Crystal & Space group & System & Functional & Result \\
\hline
Ga$_2$SiO$_4$F$_2$ & Pnma & - & DFT-r2SCAN & bulk over shear modulus 1.67; longitudinal sound speed 7.47 km/s; transverse sound speed 4.31 km/s; mean sound speed 4.78 km/s; Debye temperature 654 K; minimum lattice thermal conductivity 1.9 W/(m K) \\
AgScP$_2$O$_7$ & C2 & temp. 300 K & DFT-r2SCAN & lattice thermal conductivity in 100 nm grains 2.3 W/(m K); lattice thermal diffusivity 1.2 mm²/s; isochoric heat capacity 2.29 MJ/(m³ K) \\
K$_8$Sr$_8$Zr$_3$Ti$_5$Ru$_8$O$_{48}$ & R3m & - & DFT-r2SCAN & bulk modulus 168 GPa \\
La$_3$CuO$_6$ & - & thin (110)-oriented layer, film thickness ~10 Å, plane indexed on the ordered lattice, Se replacing the outermost O atoms & DFT-HSE06 & calculated band gap 1.17 eV \\